PtS2 in P-3m1 was studied in optB88-vdW (remark: doubtful: it relaxed to a cell whose proportions differ from the given one's by over 8%), where its cell volume equals 56.44 Å³, its number of atoms in the cell equals 3 and its volume per atom equals 18.81 Å³. Within mBEEF, Cs4AuI2Cl in P2/m is found to have a conventional cell volume (8 atoms) of 432.8 Å³. Within MACE-MPA-0 (machine-learned potential), TiHf3Mo2C3 in P3m1 is found to have a unit cell volume (Z = 1) of 126.8 Å³. Within r2SCAN+U, CaMnGeO4 in Pnma is found to have a cell volume (28 atoms) of 356.4 Å³. Cs2Ag2ZrS3Se in P1 was studied in PBEsol, where its volume of the conventional unit cell equals 257.0 Å³, its number of formula units Z equals 1 and its volume per atom equals 28.56 Å³. Within OFR2, AgCu2I4 in I-4 is found to have a volume of the unit cell (14 atoms) of 431.7 Å³. CaAs2O6 in P-31m was studied in MACE-MPA-0+D3(BJ) (machine-learned potential), where its volume of the conventional unit cell equals 105.3 Å³ and its number of atoms in the cell equals 9. Within r2SCAN+rVV10, Cu2Ti8Se16I in R3m is found to have a cell volume (hexagonal axes, Z = 3) of 2048 Å³ and a volume per atom of 25.28 Å³. CsBeAlF6 in P21/m was studied in r2SCAN, where its cell volume V (Z = 2) equals 266.0 Å³. tetragonal PbTiO3 in P4mm was studied in PBE (remark: doubtful: it relaxed to a cell whose proportions differ from the given one's by over 8%), where its unit cell volume equals 70.33 Å³ and its number of formula units Z equals 1. Within r2SCAN, GaAl2(PO4)3 in C2 is found to have a unit cell volume of 464.0 Å³, a number of atoms in the cell of 36 and a volume per atom of 12.89 Å³. Ti3InN in Pm-3m was studied in rVV10, where its unit cell volume (5 atoms) equals 74.78 Å³.